Computed values

compound & symmetry & method & remark & energy relative to the composition-weighted average of Pb$_5$ZnTe$_6$ and Pb$_5$CdTe$_6$ in their C2/m forms [meV per atom] \\
\hline
ordered Pb$_5$Zn$_{0.5}$Cd$_{0.5}$Te$_6$ & C2/m, no. 12 & DFT-r2SCAN & doubtful: the cell and its end members may not have kept one structure & 0.112 \\